Cs₄UO₅ (I4/m); r2SCAN+rVV10; net magnetic moment: 0.00 μB per atom
NaCl3 (Pnma); r²SCAN; net magnetic moment: 0.00 μB per atom